Compound & Space group & Theory & Result \\
\hline
YTi$_2$Pd$_8$ & C2/m, No. 12 & r2SCAN meta-GGA & field gradient Vzz (Y) 2.64 ×10²¹ V/m²; field gradient's asymmetry (Y) 0.71; field gradient Vzz (Ti) -0.73 ×10²¹ V/m²; field gradient's asymmetry (Ti) 0.60; quadrupole coupling size (Ti) 4.39 MHz; highest NQR line (Ti) 0.905 MHz \\
ScNi$_2$In & P6$_3$/mmc, No. 194 & r2SCAN meta-GGA & reflectance (450 nm) 44 %; reflectance (550 nm) 45 %; reflectance (633 nm) 48 %; reflectance (650 nm) 49 % \\